* zinc-blende CdS (F-43m): DFT-PBE volume of the unit cell 207.1 Å³, number of atoms in the cell 8
* Br1 I1 Tl2 (Cmcm, No. 63): r²SCAN+rVV10 volume of the unit cell 594.2 Å³, number of atoms in the cell 16
* ZrSSe (P21/m): DFT (LDA) volume of the unit cell 134.0 Å³, number of formula units Z 2
* AgPN2 (I-42d): PET-OMat-S+D3(BJ) (machine-learned potential) volume of the unit cell (16 atoms) 175.5 Å³
* Ba1 Bi2 Zn2 (P-3m1, No. 164): PET-OMat-S (machine-learned potential) volume of the unit cell (5 atoms) 162.5 Å³, volume per atom 32.50 Å³
* Ag1 Ga2 Li1 Te4 (I-42m, No. 121): r²SCAN+rVV10 volume of the unit cell 472.5 Å³, number of formula units Z 2
* MgHg4S3Te2 (R3m): hybrid DFT (HSE06) volume of the unit cell (hexagonal axes) 875.8 Å³, number of formula units Z 3
* Au1 Nb6 Ru1 (Pm-3, No. 200): hybrid DFT (HSE06) volume of the unit cell (Z = 1) 136.9 Å³
* S5 Sn4 Sr1 (Immm, No. 71): vdW-DF2 volume of the unit cell (20 atoms) 561.4 Å³
* Ge1 Mg1 S2 (R-3m, No. 166): AM05 volume of the unit cell (hexagonal axes) 228.3 Å³, number of atoms in the cell 12
* N2 Nb1 Ta1 (Cm, No. 8): PET-MAD-S 1.6 (machine-learned potential) volume of the unit cell 260.4 Å³, number of formula units Z 6
* Ta2H (Cm): rev-vdW-DF2 volume of the unit cell (6 atoms) 77.10 Å³